Calculated properties

At the r²SCAN level, tetragonal SrAg₂SiS₄ [I4̄2m] shows a total magnetic moment per atom of 0.0 μB per atom.

At the r2SCAN+rVV10 level, trigonal Zn₃AsCl₃ [P3̄m1] shows a density of 4.14 g/cm^3, an E_hull (compound itself excluded from the hull) of 46 meV/atom and a crystal binding energy relative to isolated atoms of 2.66 eV atom⁻¹.

At the r2SCAN+U level, orthorhombic CrSbO₃ [Pnma] shows a max. AM spin splitting of 0.22 eV, an avg. altermagnetic splitting ΔE_avg of 0.045 eV and an energy by which the lowest altermagnetic ordering is favored over its best non-AM competitor of 0.7 meV per magnetic atom.

According to r2SCAN+U, orthorhombic Fe₂MnO₄ [Cmcm] has a density of 5.42 g/cm^3 and an E_hull (compound itself excluded from the hull) of 83 meV/atom. Measurements on Fe2MnO4 (spinel, Fd-3m) find a density of 4.87 g/cm³ (X-ray density).